First-principles data

Formula  Space group  Case  Functional  Result
RbSrUBr6  P-31c  -  r2SCAN+U  E_form -2.05 eV/atom
Sr2IrSi2  C2/m  -  r²SCAN  ε_2^inter(3 eV) 9.3; ε_2^inter(5 eV) 6.5
LaTeCl  Pnma  -  r2SCAN+rVV10  shear modulus μ 31.1 GPa; modulus of elasticity 80.0 GPa; Poisson's ratio ν 0.28; density 5.92 g/cc; bulk modulus −V(∂P/∂V) 61.9 GPa; A_U 0.23
Rb2LiVF6  Fm-3m  -  r2SCAN+U  hole effective density of states (Nv) at 300 K 1.4e+21 per cm³; energy separation to the next valence band of the same spin 0.00 eV
W3BC3  Imm2  -  r2SCAN+SOC  D(E) averaged from about 0.2 eV below to about 0.2 eV above E_F 0.486 states/eV per atom
ScMg2Au  Cmcm  -  r²SCAN  magnitude of the Mg quadrupole coupling constant 4.43 MHz; highest Mg NQR frequency 1.32 MHz
Sc4MgRu3  P4/mmm  -  r²SCAN  main component V_zz of the EFG tensor at Sc -1.70 ×10²¹ V/m²; Sc quadrupolar asymmetry parameter η_Q 0.74; magnitude of the Sc quadrupole coupling constant 9.04 MHz; highest Sc NQR frequency 1.83 MHz; main component V_zz of the EFG tensor at Mg 0.06 ×10²¹ V/m²; Mg quadrupolar asymmetry parameter η_Q 0.00
HfOS  P213  -1.5% uniaxial strain along [001]  r²SCAN  lowest Γ-point phonon frequency excluding acoustic modes (imaginary reported as negative) 106.5 cm⁻¹; average electronic part of the relative permittivity 6.547; isotropically averaged refractive index n(λ → ∞) 2.559
C16H38Cl2CuN6O8  P-1  -  r2SCAN+rVV10  mean Bader charge on nitrogen atoms -1.11 e; mean Bader charge on hydrogen atoms 0.07 e; mean Bader charge on copper atoms 1.04 e; mean Bader charge on carbon atoms 0.29 e; mean Bader charge on oxygen atoms -1.06 e; mean Bader charge on chlorine atoms 3.32 e
Ti4CrMnInAl  Pmm2  double counting: fixed, bands: pbesol, kelvin: 600  PBEsol+DMFT at 600 K with a fixed double counting  spectral weight on magnetic ions normalised to the total at the poorer edge of the DMFT energy gap, assigned 0 if there is no gap or a broad band sets it 0.00 %
NaAgSc6I12  R-3  -  r2SCAN+rVV10  density 4.80 g/cc; energy above the lowest-energy combination of other phases 31 meV atom⁻¹; cohesive energy E_c 3.57 eV/atom
monoclinic Gd2WO6  -  -  r²SCAN  mean Bader atomic volume of gadolinium 14.2 Å^3; mean Bader atomic volume of tungsten 9.6 Å^3; mean Bader atomic volume of oxygen 13.4 Å^3